Calculated properties

Within derived from the RPA on formation and cohesion (on PBEsol's orbitals), BaPd intermetallic (Cmcm) is found to have a compound E$_f$ per Ba atom (RPA) of -1.13 eV.